Q: What does r²SCAN with independent particles and HSE06's gap, at long wavelengths give for Tl2TaNbO6 (thallium tantalum niobium oxide) (Imma)?
A: The long-wave birefringence by independent particles is 0.014 and the long-wave refractive index by independent particles is 2.51.

Q: What does an independent-particle absorption spectrum (r²SCAN, shifted to HSE06's gap) give for Li2SnSe3 (lithium tin selenide) (Cc)?
A: The long-wave birefringence by independent particles is 0.035, the spread of the onset of absorption between polarisations is 0.18 eV, the long-wave refractive index by independent particles is 2.32, the electronic permittivity by independent particles is 5.38 and the computed height of the onset of absorption above the band gap is 0.06 eV.